Computed values

- Ti4Rh4As3P (Pm): r2SCAN ρ 8.122 g/cc, average nearest-neighbor distance ⟨d<sub>NN</sub>⟩ 2.459 Å, length of lattice vector a 6.339 Å, unit-cell edge length b 3.770 Å, c-axis lattice parameter 7.348 Å, interaxial angle β in the conventional cell 90.30 degrees
- Ge<sub>3</sub>Se<sub>2</sub>S (C2/m): r2SCAN ρ 5.28 g/cc
- CsTmCdTe<sub>3</sub> (Cmcm): HSE06 ρ 5.81 g/cc, energy above the lowest-energy combination of other phases -10 meV per atom [expt.: density = 6.036 g/cm³ (orthorhombic, calculated from X-ray cell)]
- MgFeAl<sub>9</sub> (P6<sub>3</sub>/mmc): r2SCAN (remark: elastically unstable) ρ 2.84 g/cc
- Y<sub>2</sub>Ag (I4/mmm): r2SCAN ρ 5.80 g/cc, energy above the lowest-energy combination of other phases 33 meV per atom, crystal binding energy relative to isolated atoms 3.89 eV per atom, electronic density of states at the Fermi level N(E<sub>F</sub>) 0.85 per eV per atom
- Y<sub>4</sub>CoAl<sub>12</sub> (Im-3m), no spin: r2SCAN ρ 3.92 g/cc, crystal binding energy relative to isolated atoms 4.27 eV per atom, electronic density of states at the Fermi level N(E<sub>F</sub>) 0.241 per eV per atom
- Cd<sub>11</sub>Zn<sub>4</sub>PtTe<sub>16</sub> (I-42m): r²SCAN+rVV10 ρ 6.02 g/cc, energy above the lowest-energy combination of other phases 64 meV per atom, crystal binding energy relative to isolated atoms 2.56 eV per atom
- SrSn<sub>3</sub>Te<sub>4</sub> (Pm-3m): r²SCAN+rVV10 ρ 5.95 g/cc, crystal binding energy relative to isolated atoms 3.49 eV per atom
- Cr<sub>3</sub>Al<sub>2</sub>C<sub>2</sub> (Cmmm): PBEsol (remark: not the ground state) ρ 5.181 g/cc, average nearest-neighbor distance ⟨d<sub>NN</sub>⟩ 2.104 Å, length of lattice vector a 2.751 Å, unit-cell edge length b 19.64 Å, c-axis lattice parameter 2.775 Å, mean distance between the carbon site and the 2 closest atoms 1.960 Å
- GeMoO<sub>5</sub> (Ima2): r2SCAN ρ 4.26 g/cc, crystal binding energy relative to isolated atoms 5.30 eV per atom
- Nb<sub>2</sub>Mn (I4/mcm): r2SCAN ρ 8.15 g/cc, energy above the lowest-energy combination of other phases 136 meV per atom, crystal binding energy relative to isolated atoms 5.25 eV per atom, electronic density of states at the Fermi level N(E<sub>F</sub>) 1.07 per eV per atom
- Al2Sn3N4 (P3m1): r²SCAN+rVV10 ρ 4.97 g/cc, energy above the lowest-energy combination of other phases 68 meV per atom, crystal binding energy relative to isolated atoms 4.81 eV per atom, electronic density of states at the Fermi level N(E<sub>F</sub>) 0.15 per eV per atom